r2SCAN run on PtSi (P4/nmm) finished: wavelength at the reflectance minimum = 450 nm, dip reflectivity R_dip = 43 %